Computed values

We ran r2SCAN+rVV10 on AlP in Pbam, #55 and found that its density is 2.32 g/cm³, its energy above competing phases is 45 meV/atom and its cohesive energy is 4.34 eV/atom. Measurements on AlP (F-43m) find a cohesive energy of 4.26 eV per atom. Measurements on AlP (cubic, F-43m) find a density of 2.4 g/cm³ (300 K).
We ran r²SCAN on Co$_{2}$Pt in Immm, #71 and found that its density is 13.8 g/cm³.
We ran r2SCAN+rVV10 on LiZn2GaSe4 in I-42m and found that its density is 4.81 g/cm³, its energy above competing phases is 3 meV/atom and its cohesive energy is 3.29 eV/atom.
We ran r²SCAN on Sr$_{2}$MgPt$_{2}$ in Immm, #71 and found that its density is 7.94 g/cm³, its energy above competing phases is 10 meV/atom, its cohesive energy is 4.16 eV/atom and its states at Fermi level is 0.44 per eV per atom.
When K$_{3}$BAs$_{2}$ in C2/c, #15 is calculated with r²SCAN, the density is 2.48 g/cm³, the energy above competing phases is -27 meV/atom and the cohesive energy is 2.92 eV/atom. Experimentally, it has a density of 2.464 g/cm³ (monoclinic, calculated from X-ray cell).
When YCoSb$_{2}$ in P4/nmm, #129 is calculated with r²SCAN, the density is 7.29 g/cm³, the energy above competing phases is 110 meV/atom, the cohesive energy is 4.12 eV/atom and the states at Fermi level is 0.37 per eV per atom.
We ran r²SCAN on Cu$_{2}$O in Fm$\bar{3}$m, #225 and found that its density is 7.199 g/cm³, its mean distance to the nearest neighbour is 2.205 Å, its lattice constant a is 5.092 Å and its mean distance from the Cu site to its 4 nearest neighbours is 2.205 Å. Measurements on Cu2O (Pn-3m) find a density of 6.1 g/cm³.
When ordered In$_{0.125}$Ga$_{0.125}$Al$_{0.75}$P in Cm, #8 is calculated with HSE06, the density is 2.930 g/cm³, the mean distance to the nearest neighbour is 2.375 Å, the lattice constant a is 26.48 Å, the lattice constant b is 3.895 Å, the lattice constant c is 6.755 Å and the β of the conventional cell is 104.8 °.
We ran r²SCAN on La$_{3}$ThO$_{6}$I in Cmcm, #63 and found that its density is 6.27 g/cm³, its energy above competing phases is 44 meV/atom and its cohesive energy is 6.89 eV/atom.
When Hf$_{2}$VAu in P4/nmm, #129 is calculated with r²SCAN, the density is 13.48 g/cm³, the energy above competing phases is 22 meV/atom, the cohesive energy is 5.53 eV/atom and the states at Fermi level is 0.51 per eV per atom.
When CoZnB in Cmcm, #63 is calculated with r²SCAN, the density is 7.53 g/cm³, the energy above competing phases is 42 meV/atom, the cohesive energy is 4.28 eV/atom and the states at Fermi level is 0.30 per eV per atom.
When Mn$_{3}$CdTe$_{4}$ in P$\bar{4}$3m, #215 is calculated with HSE06 (remark: not the ground state), the density is 4.880 g/cm³, the mean distance to the nearest neighbour is 2.784 Å, the lattice constant a is 6.447 Å, the mean distance from Cd to its 4 nearest neighbours is 2.842 Å and the mean distance from Mn to its 4 nearest neighbours is 2.775 Å.